InAl<sub>4</sub>N<sub>2</sub>As<sub>3</sub> in I-4m2, No. 119 was studied in PET-OMAD-S (machine-learned potential), where its volume of the conventional unit cell equals 354.1 Å³, its number of formula units Z equals 2 and its volume per atom equals 17.71 Å³. Within HSEsol+SOC, Ru (ruthenium metal) in Cmcm, No. 63 is found to have a volume of the conventional unit cell of 51.86 Å³ and a number of atoms in the cell of 4. Within PBE+U, RbLaNiO3 in C2/m is found to have a volume of the conventional unit cell of 402.0 Å³ and a number of formula units Z of 4. YCoHfN<sub>3</sub> in R3m, No. 160 was studied in r2SCAN, where its volume of the conventional unit cell (hexagonal axes, 18 atoms) equals 225.4 Å³. spinel zinc thiochromite was studied in revTPSS, where its volume of the conventional unit cell (Z = 8) equals 991.2 Å³ and its volume per atom equals 17.70 Å³. monoclinic RbK3Zn2As2H2 in Pm, No. 6 was studied in PBEsol, where its volume of the conventional unit cell equals 257.6 Å³, its number of formula units Z equals 1 and its volume per atom equals 25.76 Å³. Zn<sub>2</sub>Ta<sub>2</sub>O<sub>7</sub> in Fd-3m, No. 227 was studied in MACE-MPA-0+D3(BJ) (machine-learned potential), where its volume of the conventional unit cell equals 1083 Å³, its number of formula units Z equals 8 and its volume per atom equals 12.31 Å³. Within PBEsol, Cr<sub>3</sub>VCN in Imm2, No. 44 is found to have a volume of the conventional unit cell (12 atoms) of 116.9 Å³.